PET-MAD-S 1.6+D3(BJ) (machine-learned potential) predicts that Be2Cd2S3Se (Pmm2, no. 25) has a volume of the unit cell of 157.8 Å³, a number of formula units Z of 1 and a volume per atom of 19.73 Å³.
r2SCAN+rVV10 gives C11H14BCoF4 (Cc) a volume of the unit cell (Z = 4) of 1084 Å³.